Ca₂TiO₄ (Fddd), at 300 K / DFT (r2SCAN) / cubic anharmonic force as a percentage of the harmonic force at classical thermal displacements: 16 / percentage contribution of four-phonon processes to the scattering of heat-carrying phonons: 6 / wave-like tunneling share of κ_L in percent: 11